Calculated properties

According to r2SCAN+rVV10, UB2O6 [P-3m1] has a magnetic moment of 0.00 μB/atom.
According to r²SCAN, Mn2GdB6 [Immm] has a magnetic moment of 0.00 μB/atom.
At the r²SCAN level, BaKSb [P6_3/mmc] shows a magnetic moment of 0.00 μB/atom.
According to r2SCAN+rVV10, NiKSe2 [R-3m] (remark: the magnetic order is undecided) has a magnetic moment of 0.00 μB/atom.
According to GGA-PBE, Cs2CrI2Cl2 [Cmce] has a magnetic moment of 0.57 μB/atom.
At the r²SCAN level, CsC8 [P6/mmm] shows a magnetic moment of 0.00 μB/atom.
According to r2SCAN+rVV10, CdPoO3 [R3c] has a magnetic moment of 0.00 μB/atom.
According to HSE, Ba2MgP2 [Cmc21] has a magnetic moment of 0.00 μB/atom.
According to GGA-PBE, NbSiO4 [I41/amd] has a magnetic moment of 0.00 μB/atom.
According to r2SCAN+rVV10, BiCaNa [F-43m] has a magnetic moment of 0.00 μB/atom.
At the r2SCAN+U level, FeBiSr2O6 [R3] (remark: the magnetic order is undecided) shows a magnetic moment of 0.40 μB/atom.
According to r2SCAN+rVV10, AlLiF4 [Cmmm] has a magnetic moment of 0.00 μB/atom.
At the r2SCAN+rVV10 level, HfGa2Se4 [R3m] shows a magnetic moment of 0.00 μB/atom.
At the GGA-PBE level, RbKSi2H6 [R-3m] shows a magnetic moment of 0.00 μB/atom.
At the r²SCAN level, In4BaP [Cmcm] shows a magnetic moment of 0.00 μB/atom.
According to r²SCAN, Sr4Sb2O [I4mm] has a magnetic moment of 0.00 μB/atom.